At the DFT (r2SCAN) level, barium lead gallium oxide (BaPbGa4O8) [Pm] shows a formation energy from the elements of -2.17 eV/atom.
At the DFT (r2SCAN) level, Ta2MoSi2C5 [P3m1] (remark: doubtful: it includes the strain energy of another functional's geometry) shows a formation energy from the elements of 0.04 eV/atom.